Computed values

C6H14N8O10S (C2/c); r2SCAN+rVV10; C 2p orbital occupancy per atom 1.8; occupied C 2p band centre relative to the VBM -6.24 eV; H 1s orbital occupancy per atom 0.4; occupied H 1s band centre relative to the VBM -8.06 eV; O 2p orbital occupancy per atom 4.8; occupied O 2p band centre relative to the VBM -3.58 eV
Nb$_6$PtCu (Pm$\bar{3}$); DFT-r2SCAN; Nb 4d orbital occupancy per atom 4.3; normalized first moment of the occupied Nb 4d projected density of states about E$_F$ -2.22 eV; Pt 5d orbital occupancy per atom 8.7; normalized first moment of the occupied Pt 5d projected density of states about E$_F$ -4.59 eV; Cu 3d orbital occupancy per atom 9.6; normalized first moment of the occupied Cu 3d projected density of states about E$_F$ -3.37 eV
Zr$_4$MnPd (P4/mcc); DFT-r2SCAN; Zr 4d orbital occupancy per atom 3.1; normalized first moment of the occupied Zr 4d projected density of states about E$_F$ -1.38 eV; Mn 3d orbital occupancy per atom 5.7; normalized first moment of the occupied Mn 3d projected density of states about E$_F$ -2.57 eV; Pd 4d orbital occupancy per atom 9.2; normalized first moment of the occupied Pd 4d projected density of states about E$_F$ -3.96 eV
CeAm$_2$N$_3$ (Immm); DFT-r2SCAN; Am 5f orbital occupancy per atom 6.3; normalized first moment of the occupied Am 5f projected density of states about E$_F$ -0.73 eV; N 2p orbital occupancy per atom 3.9; normalized first moment of the occupied N 2p projected density of states about E$_F$ -2.75 eV
Ba3Zn2Bi4 (C2/m); r2SCAN+rVV10; Ba 5p orbital occupancy per atom 6.0; normalized first moment of the occupied Ba 5p projected density of states about E$_F$ -13.84 eV; Zn 3d orbital occupancy per atom 10; normalized first moment of the occupied Zn 3d projected density of states about E$_F$ -7.26 eV; Bi 6s orbital occupancy per atom 1.8; normalized first moment of the occupied Bi 6s projected density of states about E$_F$ -10.54 eV
Ag$_5$Ga$_2$Al$_2$ (C2/m); DFT-r2SCAN; Al 3p orbital occupancy per atom 2.4; normalized first moment of the occupied Al 3p projected density of states about E$_F$ -4.15 eV
CaAg$_2$Ge$_2$ (P4/nmm); DFT-r2SCAN; Ag 4d orbital occupancy per atom 9.8; normalized first moment of the occupied Ag 4d projected density of states about E$_F$ -5.28 eV; Ge 4s orbital occupancy per atom 1.7; normalized first moment of the occupied Ge 4s projected density of states about E$_F$ -8.37 eV; Ge 4p orbital occupancy per atom 3.3; normalized first moment of the occupied Ge 4p projected density of states about E$_F$ -2.72 eV
CHN$_5$O$_2$ (P2$_1$); r2SCAN+rVV10; C 2p orbital occupancy per atom 2.1; occupied C 2p band centre relative to the VBM -4.78 eV; H 1s orbital occupancy per atom 0.5; occupied H 1s band centre relative to the VBM -8.01 eV; O 2p orbital occupancy per atom 4.3; occupied O 2p band centre relative to the VBM -2.37 eV
YCu$_5$Al$_7$ (Imm2); DFT-r2SCAN; Y 4d orbital occupancy per atom 2.6; normalized first moment of the occupied Y 4d projected density of states about E$_F$ -2.60 eV; Cu 3d orbital occupancy per atom 9.7; normalized first moment of the occupied Cu 3d projected density of states about E$_F$ -4.00 eV; Al 3p orbital occupancy per atom 2.4; normalized first moment of the occupied Al 3p projected density of states about E$_F$ -4.11 eV
Zr$_5$Ga$_2$Bi$_2$ (Cmce); DFT-r2SCAN; Bi 6s orbital occupancy per atom 1.6; normalized first moment of the occupied Bi 6s projected density of states about E$_F$ -11.45 eV; Bi 6p orbital occupancy per atom 3.6; normalized first moment of the occupied Bi 6p projected density of states about E$_F$ -3.07 eV
CsAmW$_2$O$_8$ (C2/c); DFT-r2SCAN; Cs 5p orbital occupancy per atom 5.9; occupied Cs 5p band centre relative to the VBM -7.16 eV; Am 6d orbital occupancy per atom 1.1; occupied Am 6d band centre relative to the VBM -4.52 eV; Am 5f orbital occupancy per atom 6.2; occupied Am 5f band centre relative to the VBM -0.52 eV
Th$_2$Ni$_4$ZnSi$_3$ (P$\bar{4}$m2); DFT-r2SCAN; Zn 3d orbital occupancy per atom 9.9; normalized first moment of the occupied Zn 3d projected density of states about E$_F$ -7.49 eV; Si 3p orbital occupancy per atom 3.0; normalized first moment of the occupied Si 3p projected density of states about E$_F$ -3.26 eV
CdSnSb2 (I-42d); r2SCAN+rVV10; Cd 4d orbital occupancy per atom 10; normalized first moment of the occupied Cd 4d projected density of states about E$_F$ -8.91 eV; Sn 5s orbital occupancy per atom 1.4; normalized first moment of the occupied Sn 5s projected density of states about E$_F$ -8.11 eV; Sn 5p orbital occupancy per atom 2.4; Sb 5s orbital occupancy per atom 1.7
Sn$_3$Te$_3$Se (P2$_1$/m); r2SCAN+rVV10; Sn 5s orbital occupancy per atom 1.7; normalized first moment of the occupied Sn 5s projected density of states about E$_F$ -6.52 eV; Sn 5p orbital occupancy per atom 2.0; Te 5s orbital occupancy per atom 1.8; normalized first moment of the occupied Te 5s projected density of states about E$_F$ -11.10 eV; Te 5p orbital occupancy per atom 4.3
C15H14Cl2CuN6O2 (P-1); r2SCAN+rVV10; Cu 3d orbital occupancy per atom 9.3; occupied Cu 3d band centre relative to the VBM -2.01 eV; C 2p orbital occupancy per atom 2.8; occupied C 2p band centre relative to the VBM -5.23 eV; O 2p orbital occupancy per atom 4.1; occupied O 2p band centre relative to the VBM -4.99 eV
TiTaTe4 (P2/m); r2SCAN+rVV10; Te 5p orbital occupancy per atom 4.3; normalized first moment of the occupied Te 5p projected density of states about E$_F$ -3.12 eV
Hf$_2$InC MAX phase (P6$_3$/mmc); DFT-r2SCAN; Hf 5d orbital occupancy per atom 2.9; normalized first moment of the occupied Hf 5d projected density of states about E$_F$ -2.76 eV; In 5s orbital occupancy per atom 1.1; normalized first moment of the occupied In 5s projected density of states about E$_F$ -5.44 eV; In 5p orbital occupancy per atom 2.2; normalized first moment of the occupied In 5p projected density of states about E$_F$ -2.57 eV
Li4Ca3Si2N6 (C2/m); DFT-r2SCAN; Si 3p orbital occupancy per atom 1.1; occupied Si 3p band centre relative to the VBM -3.98 eV; N 2p orbital occupancy per atom 4.7; occupied N 2p band centre relative to the VBM -2.27 eV
LiAg4Cl5 (P3m1); r2SCAN+rVV10; Ag 4d orbital occupancy per atom 9.9; occupied Ag 4d band centre relative to the VBM -2.26 eV; Cl 3p orbital occupancy per atom 5.6; occupied Cl 3p band centre relative to the VBM -3.41 eV
RuCuZn$_6$ (Cmmm); DFT-r2SCAN; Ru 4d orbital occupancy per atom 8.1; normalized first moment of the occupied Ru 4d projected density of states about E$_F$ -2.17 eV; Cu 3d orbital occupancy per atom 9.8; normalized first moment of the occupied Cu 3d projected density of states about E$_F$ -3.52 eV; Zn 3d orbital occupancy per atom 10; normalized first moment of the occupied Zn 3d projected density of states about E$_F$ -7.82 eV
TaNb$_2$Te$_6$ (C2/m); r2SCAN+rVV10; Te 5p orbital occupancy per atom 4.2; normalized first moment of the occupied Te 5p projected density of states about E$_F$ -3.12 eV
Ba$_2$Pd$_4$Ga$_3$Ge (P$\bar{4}$m2); DFT-r2SCAN; Ga 4p orbital occupancy per atom 2.2; normalized first moment of the occupied Ga 4p projected density of states about E$_F$ -2.55 eV; Ge 4s orbital occupancy per atom 1.6; normalized first moment of the occupied Ge 4s projected density of states about E$_F$ -8.24 eV; Ge 4p orbital occupancy per atom 2.9; normalized first moment of the occupied Ge 4p projected density of states about E$_F$ -2.66 eV
ScNi$_2$Al$_3$ (P6/mmm); DFT-r2SCAN; Sc 3d orbital occupancy per atom 1.8; normalized first moment of the occupied Sc 3d projected density of states about E$_F$ -2.03 eV; Ni 3d orbital occupancy per atom 8.9; normalized first moment of the occupied Ni 3d projected density of states about E$_F$ -2.34 eV; Al 3p orbital occupancy per atom 2.5; normalized first moment of the occupied Al 3p projected density of states about E$_F$ -3.66 eV
Sc$_3$Zn$_4$Ge$_4$ (C2/m); DFT-r2SCAN; Sc 3d orbital occupancy per atom 2.0; normalized first moment of the occupied Sc 3d projected density of states about E$_F$ -2.16 eV; Zn 3d orbital occupancy per atom 9.9; normalized first moment of the occupied Zn 3d projected density of states about E$_F$ -8.24 eV; Ge 4s orbital occupancy per atom 1.5; normalized first moment of the occupied Ge 4s projected density of states about E$_F$ -9.54 eV